First-principles data

rhombohedral Li4AgCl5 in R3m, uniaxial strain ε = -2% along [1-100] | evGW0@r2SCAN | computed bandgap energy: 5.48 eV